[DFT (r2SCAN)] cobalt-iron-boron metallic glass (63 at.% Co, 19 at.% Fe and 18 at.% B) (remark: a learned potential made the glass; this method failed its lab check): vibrational thermal conductivity at 300 K = 0.91 W/(m K)
[r2SCAN with HSE06 band edges] calcium magnesium tungstate (No. 14), Mg-site Li (LiMg), growth conditions giving the lowest defect formation energy: formation energy with Fermi level at valence band top (charge +1) = 0.78 eV, formation energy with Fermi level at valence band top (charge 0) = 1.66 eV, formation energy with Fermi level at valence band top (charge -1) = 2.81 eV
[DFT (r2SCAN)] discandium carbide (No. 164): mean Bader charge (Sc) = 1.17 e, mean Bader charge (C) = -2.35 e
[r2SCAN+rVV10] Tl₃NbSe₂S₂ (No. 42): energy above hull = 13 meV/atom, cohesive energy = 3.90 eV/atom, density = 6.61 g/cm³, formation energy with spin-orbit coupling = -0.671 eV/atom